DFT results

With r²SCAN+U shifted to the HSE06 gap, we obtain for Li2HgNiF6 (P21/c) a refractive index at long wavelengths of 1.59, an electronic permittivity of 2.54, a refractive index at 589 nm of 1.61, a birefringence at long wavelengths of 0.039, a birefringence at 589 nm of 0.042 and a Abbe number of 42.